We ran r2SCAN meta-GGA on C1 Fe2 Ga2 Y2 in C2/m and found that its energy above the hull (EAH) is 21 meV per atom, its cohesive energy is 4.87 eV/atom, its D(E_F) is 0.56 per eV per atom, its band-structure Sommerfeld coefficient γ_band is 9.24 mJ/(mol K²) and its calculated density is 6.21 g/cm³.
We ran r2SCAN meta-GGA on Ge1 Mg2 Ru5 Si2 in P4/mbm and found that its energy above the hull (EAH) is 53 meV per atom, its cohesive energy is 5.19 eV/atom, its D(E_F) is 0.45 per eV per atom, its band-structure Sommerfeld coefficient γ_band is 10.7 mJ/(mol K²) and its calculated density is 7.83 g/cm³.